Simulation summary

Bi₂Sb₃GaTe₉ [Cm], atomically thin sheet, layer count 2; rVV10; cleavage energy 0.5 J/m2
magnesium iodide (MgI₂) [P3m1], atomically thin sheet, layer count 4; r2SCAN+D3(BJ)+SOC; cleavage energy 0.2 J/m2
SnHgSe2 [R3m], sheet, 1 layer; DFT (LDA); cleavage energy 0.3 J/m2
Ca₂CdI₆ [P-31m], atomically thin sheet, layer count 4; r2SCAN+rVV10; cleavage energy 0.2 J/m2